Simulation summary

TiMoGeSi₃ (space group Amm2); DFT (r2SCAN); unit cell volume 169.4 Å³; number of formula units Z 2